PET-MAD gives the Cr$_{3}$RbO$_{5}$ (0 0 1) surface in #11 a MLIP molecular adsorption energy of H$_{2}$ (MLIP-relaxed structures) of -0.10 eV.